{"formula": "SrCa2Hf2O7", "sg": "Cmc21", "xc": "HSE06 with spin-orbit coupling", "HSE06 band-gap energy (SOC included) [eV]": 5.96, "HSE06 spin splitting at the valence band maximum [meV]": 13, "HSE06 spin splitting at the conduction band minimum [meV]": 62, "Rashba parameter at the conduction band minimum (HSE06) [eV Å]": 0.43, "single-axis share of the spin texture at the conduction band minimum in HSE06 [%]": 100, "overall single-axis fraction of the CBM spin texture (HSE06) [%]": 100}
{"formula": "Ca4Sb2O(001) (I4/mmm)/Lu2O3(100) (Ia-3)", "xc": "r2SCAN+rVV10 with HSE06 band edges", "VBM of Ca4Sb2O relative to Lu2O3 [eV]": 3.87, "CBM of Ca4Sb2O relative to Lu2O3 [eV]": -0.49}
{"formula": "Pm-3m TmTl(100) on I4/mmm Ba4As2O(001)", "xc": "r2SCAN+rVV10", "remark": "this method failed a lab check: work of separation", "ideal work of separation [J/m^2]": 0.998}
{"formula": "tetragonal La2ScAlO6", "sg": "No. 87", "xc": "r2SCAN meta-GGA", "electron effective mass [m0]": 0.68}
{"formula": "rhombohedral Rb3K3NiBr8", "sg": "No. 166", "xc": "r2SCAN+U+rVV10", "K NQCC (absolute value) [MHz]": 2.26, "highest-frequency K NQR line [MHz]": 1.18, "principal EFG component Vzz at the Ni site [×10²¹ V/m²]": -0.006, "(Vxx − Vyy)/Vzz at the Ni site": 0.00, "Ni NQCC (absolute value) [MHz]": 0.022, "highest-frequency Ni NQR line [MHz]": 0.011}
{"formula": "La3Rh3Ga", "sg": "Cmcm", "xc": "r2SCAN meta-GGA", "ρ × λ (worst axis) [×10⁻¹⁶ Ω m²]": 43.0}
{"formula": "LaInGa", "sg": "P3m1", "xc": "r2SCAN meta-GGA", "CIE L*": 74, "CIE 1976 a* coordinate": -1, "CIELAB b*": -1, "CIELAB chroma C*": 1}
{"formula": "orthorhombic Ca7Ag3N2", "sg": "No. 65", "xc": "r2SCAN meta-GGA", "modulus of rigidity [GPa]": 22.2, "elastic modulus (E) [GPa]": 57.4, "Poisson ratio": 0.29, "theoretical density [g cm⁻³]": 3.72, "modulus of hydrostatic compression [GPa]": 45.9, "universal anisotropy factor AU": 0.52}
{"formula": "tetragonal Li6MoN4", "sg": "No. 137", "xc": "r2SCAN+SOC", "VB spin splitting [meV]": 0.00, "valence-band spin-splitting coefficient α [eV Å]": 0.00, "conduction band spin-splitting energy [meV]": 0.00, "spin-splitting coefficient αCB [eV Å]": 0.00}
{"formula": "triclinic K2NaH2IO6·4H2O", "sg": "No. 2", "xc": "r2SCAN+rVV10", "incompressibility [GPa]": 34}
{"formula": "triclinic FeSi4P4", "sg": "No. 1", "case": "Se-for-P substitution, 1a (0.16, 0.01, 0.31)", "xc": "HSE06 hybrid DFT", "E(+/0) - E_VBM [eV]": 1.83, "E_CBM - E(+/0) [eV]": 0.04}
{"formula": "Rh4ZnSi2", "sg": "P4/mmm", "xc": "r2SCAN with the coupling to phonons", "linear specific heat coefficient at the r2SCAN level [mJ/(mol K²)]": 6.07}
{"formula": "orthorhombic Tl3TiF6", "sg": "No. 71", "xc": "r2SCAN+U", "F 2p orbital occupancy per atom": 5.6, "mean energy of the filled fluorine 2p states measured from the valence band edge [eV]": -5.71}
{"formula": "CuGa2O(SeO3)3", "sg": "Pmna", "xc": "HSE06 hybrid DFT", "largest sphere-integrated Cu moment magnitude [Bohr magnetons]": 0.76}
{"formula": "orthorhombic LaAuAl", "sg": "No. 44", "xc": "r2SCAN meta-GGA", "La 5d orbital occupancy per atom": 2.2, "centre of gravity of the occupied La 5d states with respect to the Fermi energy [eV]": -2.45, "La 4f orbital occupancy per atom": 0.2, "centre of gravity of the occupied La 4f states with respect to the Fermi energy [eV]": -1.81, "Au 5d orbital occupancy per atom": 9.5, "centre of gravity of the occupied Au 5d states with respect to the Fermi energy [eV]": -5.04}
{"formula": "LaCoAl11", "sg": "C2/m", "xc": "r2SCAN meta-GGA", "La 5d orbital occupancy per atom": 2.5, "centre of gravity of the occupied La 5d states with respect to the Fermi energy [eV]": -2.74, "La 4f orbital occupancy per atom": 0.2, "centre of gravity of the occupied La 4f states with respect to the Fermi energy [eV]": -1.26, "Co 3d orbital occupancy per atom": 8.1, "centre of gravity of the occupied Co 3d states with respect to the Fermi energy [eV]": -1.91}
{"formula": "orthorhombic CoPt2", "sg": "No. 63", "xc": "r2SCAN meta-GGA", "magnetic moment per atom [μB per atom]": 0.98}
{"formula": "triclinic Tl4Mo5O17", "sg": "No. 2", "xc": "r2SCAN meta-GGA", "Tl 6s orbital occupancy per atom": 1.9, "mean energy of the filled thallium 6s states measured from the valence band edge [eV]": -2.37, "Tl 6p orbital occupancy per atom": 0.5, "mean energy of the filled thallium 6p states measured from the valence band edge [eV]": -3.13, "Mo 4d orbital occupancy per atom": 3.4, "mean energy of the filled molybdenum 4d states measured from the valence band edge [eV]": -4.36}
{"formula": "melt-quenched amorphous Ta0.64Si0.36O2.32", "xc": "r2SCAN+rVV10", "remark": "a learned potential made the glass; this method failed its lab check; its conductivities tend to be low", "Allen–Feldman κ at 100 K [W m⁻¹ K⁻¹]": 0.328, "Allen–Feldman κ at 150 K [W m⁻¹ K⁻¹]": 0.432, "Allen–Feldman κ at 200 K [W m⁻¹ K⁻¹]": 0.504, "Allen–Feldman κ at 250 K [W m⁻¹ K⁻¹]": 0.558, "Allen–Feldman κ at 400 K [W m⁻¹ K⁻¹]": 0.660, "Allen–Feldman κ at 500 K [W m⁻¹ K⁻¹]": 0.697}
{"formula": "B-terminated VB2(0001) covered by Ca(111)", "xc": "r2SCAN+rVV10", "ideal work of separation [J/m^2]": 3.36, "interfacial work of adhesion (bounded above by 2γ of the metal) [J/m^2]": 1.12, "Young's contact angle [°]": 0, "film–substrate separation [Å]": 2.04}
{"formula": "Sr4Ag3As4", "sg": "P63/mmc", "xc": "r2SCAN meta-GGA", "modulus of rigidity [GPa]": 29, "elastic modulus (E) [GPa]": 74}
{"formula": "orthorhombic Cs2AlF5", "sg": "No. 31", "xc": "r2SCAN meta-GGA", "energy above the convex hull [meV atom⁻¹]": 0.0, "atomization energy per atom [eV per atom]": 4.68, "theoretical density [g cm⁻³]": 4.19}
{"formula": "triclinic NiPtAl12", "sg": "No. 2", "xc": "r2SCAN+rVV10", "calculated energy band gap [eV]": 0.00}
{"formula": "rhombohedral Cu3TaTeSe3", "sg": "No. 160", "xc": "r2SCAN meta-GGA", "specific heat at constant volume at 298 K [J/(g K)]": 0.258}